Task: estimate the PET-MAD-S 1.6+D3(BJ) (machine-learned potential) result for cubic Ba$_{4}$PoTe$_{3}$ in Pm$\bar{3}$m.
Answer: unit-cell volume (8 atoms) 347.2 Å³

Task: estimate the r2SCAN+rVV10 result for triclinic PtAg$_{4}$Se$_{3}$ in P$\bar{1}$.
Answer: unit-cell volume 317.0 Å³, number of atoms in the cell 16 and volume per atom 19.81 Å³

Task: estimate the DFT-r2SCAN result for 1T-Sc2CCl2 in P-3m1.
Answer: unit-cell volume (Z = 1) 93.70 Å³

Q: What does DFT-PBEsol give for GaInAl₂O₆ in P6̄m2?
A: The unit-cell volume (10 atoms) is 108.8 Å³.

Task: estimate the SevenNet-0+D3(BJ) (machine-learned potential) result for H6 In1 Na1 Ru1 in P312.
Answer: unit-cell volume 95.73 Å³ and number of formula units Z 1

Task: estimate the DFT-PBEsol result for rhombohedral Ti$_{3}$SiO$_{8}$ in R$\bar{3}$.
Answer: unit-cell volume (hexagonal axes) 320.4 Å³ and number of atoms in the cell 36

Q: What does revTPSS give for monoclinic CrCl$_{3}$ (chromium trichloride) in C2/m?
A: The unit-cell volume (16 atoms) is 457.8 Å³ and the volume per atom is 28.61 Å³.

Task: estimate the WC result for rhombohedral InAg$_{2}$NaCl$_{6}$ in R3.
Answer: unit-cell volume (hexagonal axes, Z = 3) 725.3 Å³

Q: What does DFT-PBEsol give for hexagonal Ge$_{3}$Si$_{3}$P$_{8}$ in P$\bar{6}$?
A: The unit-cell volume is 309.6 Å³ and the number of formula units Z is 1.

Q: What does PET-OMAD-S (machine-learned potential) give for rhombohedral PbCdSSe in R3m?
A: The unit-cell volume (hexagonal axes, Z = 3) is 286.1 Å³.

Q: What does MACE-MPA-0+D3(BJ) (machine-learned potential) give for trigonal InAlSi$_{2}$Te$_{6}$ in P312?
A: The unit-cell volume is 298.5 Å³ and the number of atoms in the cell is 10.

Q: What does DFT-r2SCAN give for rhombohedral RhLu$_{2}$MgO$_{6}$ in R$\bar{3}$?
A: The unit-cell volume (hexagonal axes) is 344.7 Å³ and the number of formula units Z is 3.

Q: What does DFT-r2SCAN give for Cs2RbAuC4N4 in Cc?
A: The unit-cell volume (Z = 4) is 1174 Å³.

Task: estimate the DFT-r2SCAN result for tetragonal TaTi$_{2}$HfN$_{4}$ in I4/mmm.
Answer: unit-cell volume 165.9 Å³ and number of atoms in the cell 16

Task: estimate the DFT-PBE result for tetragonal AlGa$_{2}$N$_{3}$ in I$\bar{4}$m2.
Answer: unit-cell volume (12 atoms) 136.9 Å³

Task: estimate the DFT-r2SCAN result for monoclinic MnTaTi$_{4}$ in C2/m.
Answer: unit-cell volume (12 atoms) 190.6 Å³